HP-Bi2O3 (P31c), -1.6% biaxial strain in the (10-10) plane
functional: HSE06
calculated E_g: 2.69 eV
experiment: unstrained Bi2O3 (cubic): band gap = 2.9 eV (300 K, approximate)

Cs3CoBr5 (I4/mcm), (100) surface, ending in Cs over 2 Br, from the bulk band edges
functional: r²SCAN+U+rVV10
surface electron affinity (EA): 2.80 eV

Rb2LaSmO4 (P2/m)
functional: r²SCAN shifted to the HSE06 gap
remark: 4f levels left out
lowest photon energy with direct absorption coefficient α_dir ≥ 1 μm⁻¹: 4.90 eV
calculated absorption onset energy minus bandgap: 0.22 eV
lowest photon energy with direct absorption coefficient α_dir ≥ 10 μm⁻¹: 5.40 eV
direct contribution to the absorption coefficient at 589 nm: 0.00 per μm
ideal solar conversion efficiency of a 0.5 micron thick PV cell without phonon-assisted absorption: 0.0 %

DySBr (Pmmn, No. 59)
functional: MACE-MPA-0 (machine-learned potential)
remark: doubtful: it includes the strain energy of another functional's geometry
ΔH_f: -2.10 eV atom⁻¹

P63/mmc GaSe(0001) on P-31m CdAs2O6(10-11)
functional: r²SCAN+rVV10 with HSE06 band edges
barrier height for holes going from GaSe to CdAs2O6: 3.45 eV
barrier height for electrons going from CdAs2O6 to GaSe: 1.03 eV

Sr2Mg6Zn (C2/m, No. 12)
functional: r2SCAN
ε_2^inter(3 eV): 5.6
ε_2^inter(5 eV): 1.6

Ag3CuS2 (I41/a), electrons
functional: HSE06 + spin-orbit coupling
thermoelectric power at 300 K and a carrier density of 1e+18 cm⁻³: -401 μV K⁻¹
thermoelectric power at 300 K and a carrier density of 1e+19 cm⁻³: -220 μV K⁻¹
thermoelectric power at 300 K and a carrier density of 1e+20 cm⁻³: -118 μV K⁻¹
thermoelectric power at 300 K and a carrier density of 1e+21 cm⁻³: -30 μV K⁻¹

ZnHf(SO4)3 (R3c, No. 161), (11-20) face, outermost layer 4 O, subsurface S and S, from the bulk band edges
functional: HSE06
VBM depth below vacuum: 10.83 eV